Simulation summary

Within r2SCAN+rVV10, SnSr₃O [P6₃/mmc, #194] is found to have a magnetic moment of 0.00 μB per formula unit. Within DFT-r2SCAN, Be₂Ni₄Ti₄Si₅ [I4/mmm, #139] (remark: the magnetic order is undecided) is found to have a total magnetic moment of 0.95 μB per formula unit. CdMg₂S₃ [P-3m1, #164] was studied in DFT-r2SCAN, where its total spin moment equals 0.00 μB/formula unit. Within DFT-r2SCAN, Zr₃CoCsSiS₃ [R-3m, #166] is found to have a total magnetic moment of 0.00 μB/formula unit. Within r2SCANh, spinel ZnGa2O4 [Fd-3m] is found to have a total spin moment of 0.00 μB per formula unit. V₂Ta₄Sr₇O₂₁ [R32, #155] was studied in DFT-r2SCAN (remark: the magnetic order is undecided), where its magnetic moment equals 2.00 μB per formula unit. Co₂Fe [P4/mmm, #123] was studied in DFT-r2SCAN, where its net moment per formula unit equals 6.6 μB. Within DFT-r2SCAN, Na₂K [Imma, #74] is found to have a magnetic moment of 0.00 μB per formula unit. Within PBEsol+SOC, Fe2CoSn3 [Cmmm] (remark: doubtful: the result may owe much to the strain of another method's geometry) is found to have a net magnetisation per formula unit of 4.41 μB. Within r2SCAN+U+rVV10, MnNa₄Cl₅ [Cmcm, #63] is found to have a total magnetization of 0.00 μB per formula unit. MnGa2S3O [P1] was studied in mBJ (remark: another spin order may be lower), where its net magnetisation per formula unit equals 5.00 μB. Within DFT-r2SCAN, Zn₂Nb₃Ti₂ [C2/m, #12] is found to have a net magnetic moment of 2.04 μB/formula unit. Within rev-vdW-DF2, platinum(IV) oxide (PtO₂) [Cmce, #64] is found to have a total magnetic moment per formula unit of 0.00 μB. AgCa₂Ge₂ [C2/m, #12] was studied in DFT-r2SCAN, where its net moment equals 0.00 μB/formula unit. Within HSE06+D3(BJ), CuAuF4 [C2/m] is found to have a net magnetic moment of 0.00 μB/formula unit. RuCo₃ [P-6m2, #187] was studied in DFT-r2SCAN, where its net magnetisation per formula unit equals 0.00 μB. Within DFT-r2SCAN, Ca₂NaCs₃F₉ [P-3m1, #164] is found to have a magnetic moment per formula unit of 1.00 μB. Ba₂H₃I [P-3m1, #164] was studied in DFT-HSE06, where its net moment per formula unit equals 0.00 μB. Within optB88-vdW, Bi₄AuFe [P2/m, #10] (remark: another spin order may be lower) is found to have a total spin moment of 1.49 μB/formula unit. Within DFT-r2SCAN, Ni₂Co₃Rh [P3m1, #156] (remark: another spin order may be lower) is found to have a total magnetic moment per formula unit of 7.76 μB. Within r2SCAN+U+rVV10, VK₆Br₈ [Fm-3m, #225] is found to have a magnetic moment of 3.0 μB per formula unit. Within DFT-r2SCAN, Zr2Se3 [C2/m] is found to have a net magnetisation per formula unit of 0.00 μB. Cu₃Ag₂F₈ [C2/m, #12] was studied in DFT-r2SCAN, where its net magnetisation per formula unit equals 3.00 μB. NaO2 [Pnnm] was studied in r2SCANh, where its total magnetization equals 0.00 μB per formula unit. Within DFT-r2SCAN, AlPtTi [P-62c, #190] is found to have a net magnetic moment of 0.00 μB per formula unit. Within r2SCAN+rVV10, SrGeTeO₆ [P312, #149] is found to have a net moment per formula unit of 0.00 μB. Within DFT-r2SCAN, ZrSr₁₁Ba₂₄O₃₆ [Pmmm, #47] is found to have a total spin moment of 0.00 μB/formula unit. Within r2SCANh, WNb₅Li₅O₁₈ [P3, #143] is found to have a magnetic moment of 0.00 μB per formula unit. Mn2VO6 [P42/mnm] was studied in r2SCAN+U, where its magnetic moment per formula unit equals 7.00 μB. RhLaSi₂ [Cmcm, #63] was studied in DFT-r2SCAN, where its net magnetic moment equals 0.00 μB per formula unit. IrSiS [P2₁/c, #14] was studied in DFT-HSE06, where its magnetic moment per formula unit equals 0.00 μB. V₂TaLa₃O₉ [P2₁/c, #14] was studied in r2SCAN+U, where its magnetic moment per formula unit equals 0.00 μB.